DFT results

formula  space group  method  result
La2CoAs4  Pm  DFT (r2SCAN)  formation energy from the elements -1.00 eV atom⁻¹
cubic Sr<sub>2</sub>Ir<sub>3</sub>O<sub>9</sub>  No. 197  DFT (r2SCAN)  elastic stiffness C11 235 GPa; elastic stiffness C12 35.7 GPa; elastic stiffness C44 43.5 GPa